DFT results

1. silver metasilicate (space group P212121, #19): DFT (r2SCAN) F_vib(50 K) 67 meV per atom, F_vib(100 K) 64 meV per atom, F_vib(200 K) 49 meV per atom, F_vib(298 K) 27 meV per atom, F_vib(600 K) -78 meV per atom, F_vib(1000 K) -271 meV per atom